DFT results

Rb2Au3 [P4_332] | DFT-r2SCAN | volume of the conventional unit cell (Z = 4) 602.6 Å³
TiTaW4 [Cmmm] | PET-OMAD-S (machine-learned potential) | volume of the conventional unit cell (Z = 2) 191.7 Å³